CsYZnSe3 (Cmcm) (element: Cs) was studied in a learned potential, harmonic, on a structure that the potential relaxed and DFT didn't, where its wavenumber of the lowest-lying q = 0 optical phonon computed with an ML potential (negative for an unstable mode) equals 39 cm^-1, its MLIP highest zone-center phonon frequency without the non-analytical correction equals 245 cm^-1, its minimum phonon frequency over cell-doubling q-points with a machine-learned interatomic potential (negative values denote imaginary frequencies) equals 22 cm^-1, its wavenumber of the largest imaginary mode from a machine-learned force field (written as negative, 0 if absent) equals 0 cm^-1, its phonon ω_max (MLIP) equals 256 cm^-1 and its average phonon frequency from a machine-learning interatomic potential equals 128 cm^-1.
Within a learned potential, harmonic, on a structure that the potential relaxed and DFT didn't, Sr2PtGaGe2 (P-6m2) is found to have a wavenumber of the lowest-lying q = 0 optical phonon computed with an ML potential (negative for an unstable mode) of -78 cm^-1, a MLIP highest zone-center phonon frequency without the non-analytical correction of 266 cm^-1, a minimum phonon frequency over cell-doubling q-points with a machine-learned interatomic potential (negative values denote imaginary frequencies) of -71 cm^-1, a wavenumber of the largest imaginary mode from a machine-learned force field (written as negative, 0 if absent) of -78 cm^-1 and a phonon ω_max (MLIP) of 266 cm^-1.
Within PET-OMat, harmonic (on a structure that the potential relaxed and DFT didn't), Ba2Cu4O5Br2 (I4/m) is found to have a wavenumber of the lowest-lying q = 0 optical phonon computed with an ML potential (negative for an unstable mode) of 57 cm^-1, a MLIP highest zone-center phonon frequency without the non-analytical correction of 538 cm^-1, a minimum phonon frequency over cell-doubling q-points with a machine-learned interatomic potential (negative values denote imaginary frequencies) of 26 cm^-1, a wavenumber of the largest imaginary mode from a machine-learned force field (written as negative, 0 if absent) of 0 cm^-1, a phonon ω_max (MLIP) of 566 cm^-1 and an average phonon frequency from a machine-learning interatomic potential of 215 cm^-1.
Within PET-MAD, harmonic (on a structure that the potential relaxed and DFT didn't), Ca5Si2N6 (C2/m) is found to have a wavenumber of the lowest-lying q = 0 optical phonon computed with an ML potential (negative for an unstable mode) of -87 cm^-1, a MLIP highest zone-center phonon frequency without the non-analytical correction of 802 cm^-1, a minimum phonon frequency over cell-doubling q-points with a machine-learned interatomic potential (negative values denote imaginary frequencies) of -83 cm^-1, a wavenumber of the largest imaginary mode from a machine-learned force field (written as negative, 0 if absent) of -87 cm^-1 and a phonon ω_max (MLIP) of 851 cm^-1.
Within a learned potential, harmonic, on a structure that the potential relaxed and DFT didn't, KBF4 (I-42m) is found to have a wavenumber of the lowest-lying q = 0 optical phonon computed with an ML potential (negative for an unstable mode) of 64 cm^-1, a MLIP highest zone-center phonon frequency without the non-analytical correction of 1077 cm^-1, a minimum phonon frequency over cell-doubling q-points with a machine-learned interatomic potential (negative values denote imaginary frequencies) of -18 cm^-1, a wavenumber of the largest imaginary mode from a machine-learned force field (written as negative, 0 if absent) of -18 cm^-1 and a phonon ω_max (MLIP) of 1164 cm^-1.
SrCd2ZnTe4 (I-42m) (element: Sr) was studied in a learned potential, harmonic, on a structure that the potential relaxed and DFT didn't, where its wavenumber of the lowest-lying q = 0 optical phonon computed with an ML potential (negative for an unstable mode) equals 32 cm^-1, its MLIP highest zone-center phonon frequency without the non-analytical correction equals 183 cm^-1, its minimum phonon frequency over cell-doubling q-points with a machine-learned interatomic potential (negative values denote imaginary frequencies) equals 7 cm^-1, its wavenumber of the largest imaginary mode from a machine-learned force field (written as negative, 0 if absent) equals -9 cm^-1 and its phonon ω_max (MLIP) equals 194 cm^-1.
LaThIr2H4 (Amm2) (element: H) was studied in PET-MAD, harmonic (on a structure that the potential relaxed and DFT didn't), where its wavenumber of the lowest-lying q = 0 optical phonon computed with an ML potential (negative for an unstable mode) equals 83 cm^-1, its MLIP highest zone-center phonon frequency without the non-analytical correction equals 1705 cm^-1, its minimum phonon frequency over cell-doubling q-points with a machine-learned interatomic potential (negative values denote imaginary frequencies) equals 44 cm^-1, its wavenumber of the largest imaginary mode from a machine-learned force field (written as negative, 0 if absent) equals 0 cm^-1, its phonon ω_max (MLIP) equals 1748 cm^-1 and its average phonon frequency from a machine-learning interatomic potential equals 622 cm^-1.
Sn3P4O12F6 (I4/m) was studied in a learned potential, harmonic, on a structure that the potential relaxed and DFT didn't, where its wavenumber of the lowest-lying q = 0 optical phonon computed with an ML potential (negative for an unstable mode) equals -42 cm^-1, its MLIP highest zone-center phonon frequency without the non-analytical correction equals 1233 cm^-1, its minimum phonon frequency over cell-doubling q-points with a machine-learned interatomic potential (negative values denote imaginary frequencies) equals -35 cm^-1, its wavenumber of the largest imaginary mode from a machine-learned force field (written as negative, 0 if absent) equals -42 cm^-1 and its phonon ω_max (MLIP) equals 1264 cm^-1.
Within a learned potential, harmonic, on a structure that the potential relaxed and DFT didn't, Ga2BAs2O8(AsO4) (I-4) is found to have a wavenumber of the lowest-lying q = 0 optical phonon computed with an ML potential (negative for an unstable mode) of 44 cm^-1, a MLIP highest zone-center phonon frequency without the non-analytical correction of 1038 cm^-1, a minimum phonon frequency over cell-doubling q-points with a machine-learned interatomic potential (negative values denote imaginary frequencies) of 31 cm^-1, a wavenumber of the largest imaginary mode from a machine-learned force field (written as negative, 0 if absent) of 0 cm^-1, a phonon ω_max (MLIP) of 1075 cm^-1 and an average phonon frequency from a machine-learning interatomic potential of 479 cm^-1.
Within a learned potential, harmonic, on a structure that the potential relaxed and DFT didn't, NaTlO (R3m) is found to have a wavenumber of the lowest-lying q = 0 optical phonon computed with an ML potential (negative for an unstable mode) of 115 cm^-1, a MLIP highest zone-center phonon frequency without the non-analytical correction of 366 cm^-1, a minimum phonon frequency over cell-doubling q-points with a machine-learned interatomic potential (negative values denote imaginary frequencies) of 17 cm^-1, a wavenumber of the largest imaginary mode from a machine-learned force field (written as negative, 0 if absent) of 0 cm^-1, a phonon ω_max (MLIP) of 444 cm^-1 and an average phonon frequency from a machine-learning interatomic potential of 192 cm^-1.
RbAgZn3Te4 (Cm) (element: Rb) was studied in PET-MAD, harmonic (on a structure that the potential relaxed and DFT didn't), where its wavenumber of the lowest-lying q = 0 optical phonon computed with an ML potential (negative for an unstable mode) equals -17 cm^-1, its MLIP highest zone-center phonon frequency without the non-analytical correction equals 226 cm^-1, its minimum phonon frequency over cell-doubling q-points with a machine-learned interatomic potential (negative values denote imaginary frequencies) equals -18 cm^-1, its wavenumber of the largest imaginary mode from a machine-learned force field (written as negative, 0 if absent) equals -18 cm^-1 and its phonon ω_max (MLIP) equals 232 cm^-1.
Within PET-OMat, harmonic (on a structure that the potential relaxed and DFT didn't), NaCrVF6 (R3) is found to have a wavenumber of the lowest-lying q = 0 optical phonon computed with an ML potential (negative for an unstable mode) of -79 cm^-1, a MLIP highest zone-center phonon frequency without the non-analytical correction of 568 cm^-1, a minimum phonon frequency over cell-doubling q-points with a machine-learned interatomic potential (negative values denote imaginary frequencies) of -81 cm^-1, a wavenumber of the largest imaginary mode from a machine-learned force field (written as negative, 0 if absent) of -81 cm^-1 and a phonon ω_max (MLIP) of 584 cm^-1.
KYPd2P2 (P63/mmc) was studied in a learned potential, harmonic, on a structure that the potential relaxed and DFT didn't, where its wavenumber of the lowest-lying q = 0 optical phonon computed with an ML potential (negative for an unstable mode) equals 29 cm^-1, its MLIP highest zone-center phonon frequency without the non-analytical correction equals 328 cm^-1, its minimum phonon frequency over cell-doubling q-points with a machine-learned interatomic potential (negative values denote imaginary frequencies) equals 19 cm^-1, its wavenumber of the largest imaginary mode from a machine-learned force field (written as negative, 0 if absent) equals 0 cm^-1, its phonon ω_max (MLIP) equals 343 cm^-1 and its average phonon frequency from a machine-learning interatomic potential equals 165 cm^-1.
Cs2PdI5Br (Fmm2) was studied in PET-MAD, harmonic (on a structure that the potential relaxed and DFT didn't), where its wavenumber of the lowest-lying q = 0 optical phonon computed with an ML potential (negative for an unstable mode) equals 5 cm^-1, its MLIP highest zone-center phonon frequency without the non-analytical correction equals 222 cm^-1, its minimum phonon frequency over cell-doubling q-points with a machine-learned interatomic potential (negative values denote imaginary frequencies) equals -27 cm^-1, its wavenumber of the largest imaginary mode from a machine-learned force field (written as negative, 0 if absent) equals -27 cm^-1 and its phonon ω_max (MLIP) equals 223 cm^-1.
Within PET-OMAD, harmonic (on a structure that the potential relaxed and DFT didn't), Ba2ZnGe3 (Imm2) is found to have a wavenumber of the lowest-lying q = 0 optical phonon computed with an ML potential (negative for an unstable mode) of -37 cm^-1, a MLIP highest zone-center phonon frequency without the non-analytical correction of 238 cm^-1, a minimum phonon frequency over cell-doubling q-points with a machine-learned interatomic potential (negative values denote imaginary frequencies) of -39 cm^-1, a wavenumber of the largest imaginary mode from a machine-learned force field (written as negative, 0 if absent) of -39 cm^-1 and a phonon ω_max (MLIP) of 238 cm^-1.
Within a learned potential, harmonic, on a structure that the potential relaxed and DFT didn't, KCuCd2S3 (Ama2) (element: K) is found to have a wavenumber of the lowest-lying q = 0 optical phonon computed with an ML potential (negative for an unstable mode) of 23 cm^-1, a MLIP highest zone-center phonon frequency without the non-analytical correction of 366 cm^-1, a minimum phonon frequency over cell-doubling q-points with a machine-learned interatomic potential (negative values denote imaginary frequencies) of -16 cm^-1, a wavenumber of the largest imaginary mode from a machine-learned force field (written as negative, 0 if absent) of -16 cm^-1 and a phonon ω_max (MLIP) of 368 cm^-1.